- monoclinic La4NiCu3 (space group Pm): DFT (r2SCAN) hyperbolic spectral bandwidth Δ(ħω) 0.00 eV, average interband dielectric loss factor ε″ over the 800–2500 nm band 45
- hexagonal MnSb (10-11) contact on tetragonal PbClF (001): r2SCAN+rVV10 with HSE06 band edges (remark: this method failed a lab check: a barrier's change between two metals on one substrate) Schottky barrier height for electrons 0.644 eV, Schottky barrier height for holes 3.64 eV
- NaBaCoF6 (space group P21/c): r2SCAN+U average volume of sodium atoms by Bader partitioning 8.5 Å^3, average volume of barium atoms by Bader partitioning 24.2 Å^3, average volume of cobalt atoms by Bader partitioning 7.2 Å^3, average volume of fluorine atoms by Bader partitioning 15.6 Å^3
- tetragonal Mn2HgGa (space group P4/mmm), using the Mn2ZnGa cell parameters: DFT-PBEsol nearest-neighbor distance averaged over all atoms 2.594 Å, ⟨d⟩ from the Hg site to its 12 NNs 2.623 Å
- monoclinic Ni2Pt6Ga (space group C2/m): DFT (r2SCAN) DOS at the Fermi level (SOC included) 0.66 per eV per atom
- tetragonal SrAu4Al8Si (space group I4/mmm): DFT (r2SCAN) Sr 4d PDOS at E_F (states/eV/Sr atom) 0.26, Au 5d PDOS at E_F (states/eV/Au atom) 0.040, Al 3p PDOS at E_F (states/eV/Al atom) 0.23, Si 3p PDOS at E_F (states/eV/Si atom) 0.20
- rhombohedral Ca3NiPd8 (space group R-3m): DFT (r2SCAN) modulus of elasticity in shear 46.6 GPa, elastic modulus 123 GPa, Poisson's ratio σ 0.32, ρ_calc 7.98 g/cm³, K 114 GPa, universal anisotropy index (5G_V/G_R + K_V/K_R − 6) 0.33
- triclinic TlHS4 (space group P-1): r2SCAN+rVV10 formation energy per atom -0.11 eV/atom
- NaBeAs (space group P4/nmm): PET-OMat-S+D3(BJ) (machine-learned potential) wavenumber of the lowest-lying optical phonon at the Brillouin zone centre (negative if imaginary) 104.3 cm-1, average lattice thermal conductivity at 300 K 9.844 W/(m K), 300 K lattice thermal conductivity (LTC) transverse to the c axis 12.53 W/(m K), c-axis phonon thermal conductivity κ_ph at T = 300 K 4.469 W/(m K), isotopically pure lattice thermal conductivity κ_pure at 300 K, averaged over x, y and z 9.844 W/(m K)
- orthorhombic LiNiAsO4 (space group Imma): r2SCAN+U ρ_calc 5.03 g/cm³, ΔE vs. competing phases 2 meV per atom
- LaMgGe2 (space group I41/amd): DFT (r2SCAN) ρ_calc 5.59 g/cm³
- rhombohedral NiS2O6 (space group R3): r2SCAN+U+rVV10 modulus of elasticity in shear 18.4 GPa, elastic modulus 45.4 GPa, Poisson's ratio σ 0.23, ρ_calc 3.23 g/cm³, K 25.2 GPa, universal anisotropy index (5G_V/G_R + K_V/K_R − 6) 5.4
- C40 CrSi2 (space group P6222), -1.5% biaxial strain in the (0001) plane: hybrid DFT (HSE06) unit-cell parameter a 4.282 Å, length of lattice vector c 6.326 Å, ρ_calc 5.365 g/cm³, nearest-neighbor distance averaged over all atoms 2.443 Å, shortest center-to-vertex distance in the Cr coordination polyhedron 2.445 Å, longest center-to-vertex distance in the Cr coordination polyhedron 2.477 Å [experimental value: unstrained CrSi2 (hexagonal CrSi2 type, P6222): a = 4.428, c = 6.369 Å (300 K); unstrained CrSi2 (hexagonal, P6222): density 5 g/cm³ (theoretical density)]
- tetragonal MnAs2O4 (space group P4_2/mbc): r2SCAN+U Mn root mean square displacement (1D RMSD) at 0 K 0.045 Å, As root mean square displacement (1D RMSD) at 0 K 0.042 Å, O root mean square displacement (1D RMSD) at 0 K 0.063 Å
- NaSnP (space group P63mc), electrons: r2SCAN + SOC (remark: The undoped crystal's own electrons and holes change the coefficient by 10 μV/K or more up to 10¹⁸ per cm³ at 900 K, and the second set's often at heavier doping and lower temperature too. Those values hang on the gap, and on giving electrons and holes the same relaxation time. r2SCAN usually makes a gap too narrow. HSE06 gives these bands a gap of 1.04 eV) thermopower S with 1e+18 carriers/cm³ at 900 K -354 uV/K, thermopower S with 1e+19 carriers/cm³ at 900 K -440 uV/K, thermopower S with 1e+20 carriers/cm³ at 900 K -256 uV/K, thermopower S with 1e+21 carriers/cm³ at 900 K -94 uV/K
- monoclinic Ag3AuZn (space group C2/m): DFT (r2SCAN) average volume of silver atoms by Bader partitioning 16.8 Å^3, average volume of gold atoms by Bader partitioning 20.5 Å^3, average volume of zinc atoms by Bader partitioning 12.6 Å^3
- orthorhombic SrGe6N8 (space group Imm2), n-type conduction: r2SCAN + SOC thermopower S with 1e+18 carriers/cm³ at 300 K -570 uV/K, thermopower S with 1e+19 carriers/cm³ at 300 K -373 uV/K, thermopower S with 1e+20 carriers/cm³ at 300 K -190 uV/K, thermopower S with 1e+21 carriers/cm³ at 300 K -60 uV/K
- SiO2 (100) (I-42d)/rhombohedral IrF3 (10-14), fit 3: r2SCAN+rVV10 with HSE06 band edges barrier height for holes going from SiO2 to IrF3 -3.65 eV, barrier height for electrons going from IrF3 to SiO2 0.944 eV
- SrCaF4 (space group R-3m), interstitial Ca: r2SCAN with HSE06 band edges (remark: further charges may be stable) free-to-bound emission linewidth at 300 K (hole capture in charge state +1) 0.58 eV
- tetragonal CaMgSn (space group P4/nmm): DFT (r2SCAN) Hill-averaged shear modulus G_H 31.47 GPa, VRH Young's modulus 76.01 GPa, C11 93.65 GPa, C12 10.33 GPa, C13 25.54 GPa, C33 79.60 GPa
- HoNbO4 (space group C2/c), electrons: r2SCAN + SOC thermopower S with 1e+18 carriers/cm³ at 900 K -812 uV/K, thermopower S with 1e+19 carriers/cm³ at 900 K -614 uV/K, thermopower S with 1e+20 carriers/cm³ at 900 K -416 uV/K, thermopower S with 1e+21 carriers/cm³ at 900 K -222 uV/K
- rhombohedral Bi2Ge2Te5 (space group R3m): HSE06 + SOC S (undoped, τ ∝ 1/DOS, 300 K) 68 uV/K, S (undoped, τ ∝ 1/DOS, 600 K) 52 uV/K, S (undoped, τ ∝ 1/DOS, 900 K) 39 uV/K
- monoclinic In(NO3)3·5H2O (space group C2/c): hybrid DFT (HSE06) calculated E_g (direct) 5.75 eV, calculated SOC-corrected band gap 5.73 eV
- hexagonal NpPt6B2 (space group P6/mmm): DFT (r2SCAN) Np 6d orbital occupancy per atom 2.2, band center ε_6d − E_F of occupied Np states -3.65 eV, Np 5f orbital occupancy per atom 4.1, band center ε_5f − E_F of occupied Np states -0.90 eV, Pt 5d orbital occupancy per atom 8.9, band center ε_5d − E_F of occupied Pt states -3.87 eV